DFT results

| formula | symmetry | system | theory | remark | result |
|---|---|---|---|---|---|
| CuAgLa2O2S2 | P-4m2 | - | r2SCAN | - | energy above the convex hull 33 meV atom⁻¹; crystal binding energy relative to isolated atoms 5.49 eV/atom; ρ 6.32 g/cc |
| Sn4CoFe | I422 | neutral Co vacancy (VCo), 24 atoms/cell | HSE06 | - | density of states within about 0.4 eV of the Fermi energy 0.312 states/eV per atom; spin polarization near the Fermi level 8.06 %; net μ_spin per cell 13.81 μB; highest spin moment of any atom 2.916 μB |
| Hf2NiGa3 | Cm | (11-2) surface, no spin | r2SCAN | - | γ_surf 1.65 J m-2 |
| cordierite (Al4Mg2Si5O18) | - | Li substituting for Mg (LiMg), in the growth regime where the defect forms most readily | r²SCAN with HSE06 band edges | further charges may be stable | E_form at the VBM (q = 0) 1.97 eV; E_form at the VBM (q = -1) 3.83 eV |